{"formula": "BeAl4S7", "sg": "Cc", "xc": "HSE06", "lattice thermal conductivity along a at 300 K by the Boltzmann equation in HSE06 [W/(m K)]": 10.63, "lattice thermal conductivity along b at 300 K by the Boltzmann equation in HSE06 [W/(m K)]": 10.66, "lattice thermal conductivity along c at 300 K by the Boltzmann equation in HSE06 [W/(m K)]": 10.90, "free path beyond which half of the heat is carried at 300 K by the Boltzmann equation in HSE06 [nm]": 167.2, "mean lattice thermal conductivity with one isotope of each element at 300 K by the Boltzmann equation in HSE06 [W/(m K)]": 10.82, "share of the heat-carrying phonons' scattering that is by four-phonon collisions at 300 K by the Boltzmann equation in HSE06 [%]": 7.2}